DFT results

r2SCAN+rVV10 run on cubic Fr₂NaGdI₆ (Fm-3m) finished: nearest-neighbour Gd–I distance = 3.02 Å, nearest-neighbour Na–I distance = 3.07 Å, nearest-neighbour Fr–I distance = 4.31 Å
r2SCAN run on monoclinic Li₄Yb₃Ge₂N₆ (C2/m) finished: Vzz(Li) = 0.19 ×10²¹ V/m², (Vxx − Vyy)/Vzz at the Li site = 0.16, absolute value of the nuclear quadrupole coupling constant of lithium = 0.185 MHz, highest-frequency Li NQR line = 0.093 MHz, Vzz(Ge) = -10.9 ×10²¹ V/m², (Vxx − Vyy)/Vzz at the Ge site = 0.92
r2SCAN shifted to the HSE06 gap run on orthorhombic SrTmCuSe₃ (Cmcm) finished: n(0) = 2.55, optical dielectric constant = 6.49, refractive index at a wavelength of 589 nm = 2.74, optical anisotropy Δn in the long-wavelength limit = 0.071, 589 nm birefringence = 0.089, direct absorption edge (α = 1 μm⁻¹) = 2.69 eV
r2SCAN+rVV10 run on K2CaZrSe4 (P2/m), at 600 K finished: lattice thermal conductivity (kL) = 1.5 W/mK, isotopically pure lattice thermal conductivity = 1.5 W/mK, lattice thermal conductivity at a grain size of 100 nm = 1.3 W/mK, phonon thermal diffusivity Dph = 1.0 mm²/s, isochoric heat capacity per unit volume = 1.49 MJ/(m³ K), Cv-weighted anharmonic phonon linewidth as % of frequency = 5.2
r2SCAN with HSE06 band edges run on Cs2PtC2 (P-3m1), interstitial H finished: ε(0/+1) − Ev = 0.50 eV, Ec − ε(0/+1) = 1.43 eV, ε(-1/0) − Ev = 1.32 eV, Ec − ε(-1/0) = 0.61 eV
r2SCAN+rVV10 run on orthorhombic Ba₂SiSe₄ (Ama2) finished: ΔEf = -1.7 eV atom⁻¹
r2SCAN+rVV10 run on orthorhombic Gd(OH)₂Cl (Pnma) finished: saturation magnetisation μ_0M_s = 0.57 T
r2SCAN run on Na2AgPaS4 (P2/m) finished: ⟨V_Bader⟩(Na) = 9.3 Å3, ⟨V_Bader⟩(Ag) = 18.9 Å3, ⟨V_Bader⟩(Pa) = 18.8 Å3, ⟨V_Bader⟩(S) = 30.1 Å3